Computed values

Compound & Space group & Case & Theory & Remark & Result \\
\hline
hexagonal Fe$_3$Rh & P$\bar{6}$m2 & - & PBEsol+DMFT at 600 K with a fixed double counting, paramagnetic & - & paramagnet's gap by DMFT 0.0 eV; mass enhancement by DMFT 3.48; electronic heat capacity coefficient γ by DMFT, per formula unit 52.3 mJ/(mol K²); largest instantaneous local moment along one axis by DMFT 2.45 μB; paramagnet's largest lasting local moment along one axis by DMFT 1.80 μB \\
ScTi7Fe8 & Pm-3m & double counting: fixed, bands: r2scan, kelvin: 600 & r²SCAN+DMFT at 600 K with a fixed double counting, paramagnetic & - & paramagnet's gap by DMFT 0.0 eV; mass enhancement by DMFT 1.16; electronic heat capacity coefficient γ by DMFT, per formula unit 10.2 mJ/(mol K²); paramagnet's largest lasting local moment along one axis by DMFT 0.05 μB; largest instantaneous local moment along one axis by DMFT 1.58 μB \\
Hf5CoSn3 & P63/mcm & - & PBEsol+DMFT at 600 K with a fixed double counting, paramagnetic & - & paramagnet's gap by DMFT 0.0 eV; mass enhancement by DMFT 1.10; electronic heat capacity coefficient γ by DMFT, per formula unit 22.1 mJ/(mol K²); instantaneous local moment by DMFT 1.448 μB; lasting local moment by DMFT 0.30 μB \\
tetragonal FeLaN$_3$SiSrTi & P4/nmm & double counting: fixed, bands: pbesol, kelvin: 600 & PBEsol+DMFT at 600 K with a fixed double counting, paramagnetic & - & paramagnet's gap by DMFT 0.0 eV; mass enhancement by DMFT 1.65; electronic heat capacity coefficient γ by DMFT, per formula unit 9.5 mJ/(mol K²); paramagnet's largest lasting local moment along one axis by DMFT 0.62 μB; largest instantaneous local moment along one axis by DMFT 1.81 μB \\
tetragonal Cr$_4$PrSi$_4$Y & P4/mmm & double counting: fixed, bands: r2scan, kelvin: 600 & r²SCAN+DMFT at 600 K with a fixed double counting, paramagnetic & 4f levels left out; 4f moments left out & paramagnet's gap by DMFT 0.0 eV; lasting local moment by DMFT 1.95 μB; instantaneous local moment by DMFT 2.74 μB \\
monoclinic STeV & C2/m & - & r²SCAN+DMFT at 600 K with a fixed double counting, paramagnetic & - & paramagnet's gap by DMFT 0.0 eV; largest instantaneous local moment along one axis by DMFT 1.94 μB; paramagnet's largest lasting local moment along one axis by DMFT 0.72 μB \\
hexagonal Ti$_2$Zr & P6/mmm & - & PBEsol+DMFT at 600 K with a fixed double counting, paramagnetic & - & paramagnet's gap by DMFT 0.0 eV; mass enhancement by DMFT 1.20; electronic heat capacity coefficient γ by DMFT, per formula unit 9.4 mJ/(mol K²); largest instantaneous local moment along one axis by DMFT 1.68 μB; paramagnet's largest lasting local moment along one axis by DMFT 0.18 μB \\
monoclinic Al$_3$Mn$_4$ & C2/m & - & PBEsol+DMFT at 600 K with a fixed double counting, paramagnetic & - & paramagnet's gap by DMFT 0.0 eV; instantaneous local moment by DMFT 3.256 μB; lasting local moment by DMFT 2.93 μB \\
hexagonal FeHfP & P$\bar{6}$2m & double counting: fixed, bands: r2scan, kelvin: 600 & r²SCAN+DMFT at 600 K with a fixed double counting, paramagnetic & - & paramagnet's gap by DMFT 0.0 eV \\
tetragonal Co$_6$Cu$_{11}$Ni$_4$Pd$_3$ & I4/mmm & u: 6.8, double counting: fixed, bands: pbesol, kelvin: 600 & PBEsol+DMFT at 600 K with U = 6.8 eV and a fixed double counting, paramagnetic & - & paramagnet's gap by DMFT 0.0 eV; mass enhancement by DMFT 2.10; electronic heat capacity coefficient γ by DMFT, per formula unit 149.9 mJ/(mol K²); paramagnet's largest lasting local moment along one axis by DMFT 0.95 μB; largest instantaneous local moment along one axis by DMFT 1.66 μB \\
La3Co8Tl2 & P-3m1 & double counting: fixed, bands: r2scan, kelvin: 600 & r²SCAN+DMFT at 600 K with a fixed double counting, paramagnetic & - & paramagnet's gap by DMFT 0.0 eV; paramagnet's largest lasting local moment along one axis by DMFT 0.62 μB; largest instantaneous local moment along one axis by DMFT 1.52 μB \\
MgTi4Fe2 & I4/mmm & double counting: fixed, bands: r2scan, kelvin: 600 & r²SCAN+DMFT at 600 K with a fixed double counting, paramagnetic & - & paramagnet's gap by DMFT 0.0 eV; mass enhancement by DMFT 1.29; electronic heat capacity coefficient γ by DMFT, per formula unit 31.7 mJ/(mol K²); paramagnet's largest lasting local moment along one axis by DMFT 0.28 μB; largest instantaneous local moment along one axis by DMFT 1.72 μB \\
HfNb6Mo2 & C2/m & - & r²SCAN+DMFT at 600 K with a fixed double counting, paramagnetic & - & paramagnet's gap by DMFT 0.0 eV; mass enhancement by DMFT 1.07; electronic heat capacity coefficient γ by DMFT, per formula unit 23.5 mJ/(mol K²); instantaneous local moment by DMFT 1.719 μB; lasting local moment by DMFT 0.09 μB \\
orthorhombic Ba$_2$Sb$_4$Ti$_3$ & Ibam & j: 0.0, double counting: fixed, bands: r2scan, kelvin: 600 & r²SCAN+DMFT at 600 K with J = 0 eV and a fixed double counting, paramagnetic & - & paramagnet's gap by DMFT 0.0 eV; mass enhancement by DMFT 1.27; electronic heat capacity coefficient γ by DMFT, per formula unit 26.5 mJ/(mol K²); paramagnet's largest lasting local moment along one axis by DMFT 0.21 μB; largest instantaneous local moment along one axis by DMFT 1.40 μB \\
tetragonal Mn$_2$PbRh & I$\bar{4}$m2 & - & PBEsol+DMFT at 600 K with a fixed double counting, paramagnetic & - & paramagnet's gap by DMFT 0.0 eV; largest instantaneous local moment along one axis by DMFT 3.86 μB; paramagnet's largest lasting local moment along one axis by DMFT 3.74 μB \\
triclinic NbTaTe$_4$ & P1 & - & PBEsol+DMFT at 600 K with a fixed double counting, paramagnetic & - & paramagnet's gap by DMFT 0.0 eV; mass enhancement by DMFT 1.00; electronic heat capacity coefficient γ by DMFT, per formula unit 5.9 mJ/(mol K²); largest instantaneous local moment along one axis by DMFT 1.75 μB; paramagnet's largest lasting local moment along one axis by DMFT 0.10 μB \\
cubic Fe$_5$Rh$_8$Si$_3$ & Pm$\bar{3}$m & double counting: fixed, bands: r2scan, kelvin: 600 & r²SCAN+DMFT at 600 K with a fixed double counting, paramagnetic & - & paramagnet's gap by DMFT 0.0 eV; paramagnet's largest lasting local moment along one axis by DMFT 2.86 μB; largest instantaneous local moment along one axis by DMFT 3.01 μB \\
hexagonal B$_{10}$Mg$_4$Mn & P6/mmm & - & PBEsol+DMFT at 600 K with a fixed double counting, paramagnetic & - & paramagnet's gap by DMFT 0.0 eV; largest instantaneous local moment along one axis by DMFT 3.01 μB; paramagnet's largest lasting local moment along one axis by DMFT 2.56 μB \\
cubic Co$_7$Ge$_2$ & Im$\bar{3}$m & double counting: fixed, bands: r2scan, kelvin: 600 & r²SCAN+DMFT at 600 K with a fixed double counting, paramagnetic & - & paramagnet's gap by DMFT 0.0 eV; paramagnet's largest lasting local moment along one axis by DMFT 0.97 μB; largest instantaneous local moment along one axis by DMFT 1.61 μB \\
cubic Ti$_3$Zn & Pm$\bar{3}$m & - & PBEsol+DMFT at 600 K with a fixed double counting, paramagnetic & - & paramagnet's gap by DMFT 0.0 eV; mass enhancement by DMFT 1.27; electronic heat capacity coefficient γ by DMFT, per formula unit 12.0 mJ/(mol K²); largest instantaneous local moment along one axis by DMFT 1.72 μB; paramagnet's largest lasting local moment along one axis by DMFT 0.27 μB \\
Mn3Ni5 & Cmmm & - & r²SCAN+DMFT at 600 K with a fixed double counting, paramagnetic & - & paramagnet's gap by DMFT 0.0 eV; instantaneous local moment by DMFT 3.439 μB; lasting local moment by DMFT 3.19 μB \\
tetragonal GeSc$_2$SnV$_2$ & I4mm & double counting: fixed, bands: r2scan, kelvin: 600 & r²SCAN+DMFT at 600 K with a fixed double counting, paramagnetic & - & paramagnet's gap by DMFT 0.0 eV; mass enhancement by DMFT 1.50; electronic heat capacity coefficient γ by DMFT, per formula unit 22.6 mJ/(mol K²); paramagnet's largest lasting local moment along one axis by DMFT 0.70 μB; largest instantaneous local moment along one axis by DMFT 2.02 μB \\
tetragonal BaLaO$_6$V$_2$ & P4/mmm & j: 0.32, double counting: following, bands: r2scan, kelvin: 600 & r²SCAN+DMFT at 600 K with J = 0.32 eV, paramagnetic & - & paramagnet's gap by DMFT 0.0 eV; paramagnet's largest lasting local moment along one axis by DMFT 0.72 μB; largest instantaneous local moment along one axis by DMFT 1.61 μB \\
orthorhombic Lu$_5$Pt$_4$ & Pnma & - & PBEsol+DMFT at 600 K with a fixed double counting, paramagnetic & - & paramagnet's gap by DMFT 0.0 eV; mass enhancement by DMFT 1.01; electronic heat capacity coefficient γ by DMFT, per formula unit 12.0 mJ/(mol K²); instantaneous local moment by DMFT 0.925 μB; lasting local moment by DMFT 0.01 μB \\
monoclinic Ni$_3$PdSi$_4$ & P2$_1$/m & - & PBEsol+DMFT at 600 K with a fixed double counting, paramagnetic & - & paramagnet's gap by DMFT 0.0 eV; mass enhancement by DMFT 1.11; electronic heat capacity coefficient γ by DMFT, per formula unit 5.7 mJ/(mol K²); largest instantaneous local moment along one axis by DMFT 0.97 μB; paramagnet's largest lasting local moment along one axis by DMFT 0.04 μB \\
monoclinic Mn$_2$Te$_4$Ti & C2/m & - & PBEsol+DMFT at 600 K with a fixed double counting, paramagnetic & - & paramagnet's gap by DMFT 0.0 eV; largest instantaneous local moment along one axis by DMFT 4.13 μB; paramagnet's largest lasting local moment along one axis by DMFT 4.04 μB \\
tetragonal BeCo$_2$ & I4/mmm & - & PBEsol+DMFT at 600 K with a fixed double counting, paramagnetic & - & paramagnet's gap by DMFT 0.0 eV; mass enhancement by DMFT 1.86; electronic heat capacity coefficient γ by DMFT, per formula unit 34.2 mJ/(mol K²); largest instantaneous local moment along one axis by DMFT 1.46 μB; paramagnet's largest lasting local moment along one axis by DMFT 0.52 μB \\
hexagonal Co$_3$Ge$_2$Sc$_3$Sn & P$\bar{6}$2m & double counting: fixed, kelvin: 300 & PBEsol+DMFT at 300 K with a fixed double counting, paramagnetic & - & paramagnet's gap by DMFT 0.0 eV; mass enhancement by DMFT 2.40; electronic heat capacity coefficient γ by DMFT, per formula unit 58.7 mJ/(mol K²); paramagnet's largest lasting local moment along one axis by DMFT 0.50 μB; largest instantaneous local moment along one axis by DMFT 1.52 μB \\
tetragonal CoPd$_4$PtScTi & P4/mmm & double counting: fixed, bands: r2scan, kelvin: 600 & r²SCAN+DMFT at 600 K with a fixed double counting, paramagnetic & - & paramagnet's gap by DMFT 0.0 eV; paramagnet's largest lasting local moment along one axis by DMFT 0.85 μB \\
Nb2VSe8S & P21/m & double counting: fixed, bands: pbesol, kelvin: 600 & PBEsol+DMFT at 600 K with a fixed double counting, paramagnetic & - & paramagnet's gap by DMFT 0.0 eV; mass enhancement by DMFT 1.97; electronic heat capacity coefficient γ by DMFT, per formula unit 24.3 mJ/(mol K²); paramagnet's largest lasting local moment along one axis by DMFT 0.98 μB; largest instantaneous local moment along one axis by DMFT 1.96 μB \\
orthorhombic AlSnV$_4$ & Cmmm & - & r²SCAN+DMFT at 600 K with a fixed double counting, paramagnetic & - & paramagnet's gap by DMFT 0.0 eV; mass enhancement by DMFT 1.29; electronic heat capacity coefficient γ by DMFT, per formula unit 12.2 mJ/(mol K²); largest instantaneous local moment along one axis by DMFT 1.88 μB; paramagnet's largest lasting local moment along one axis by DMFT 0.20 μB \\
pyrochlore Gd$_2$Mo$_2$O$_7$ & - & u: 3.8, j: 0.2, double counting: following, bands: r2scan, kelvin: 600 & r²SCAN+DMFT at 600 K with U = 3.8 eV and J = 0.2 eV, paramagnetic & - & paramagnet's gap by DMFT 0.0 eV; paramagnet's largest lasting local moment along one axis by DMFT 1.18 μB; largest instantaneous local moment along one axis by DMFT 1.82 μB \\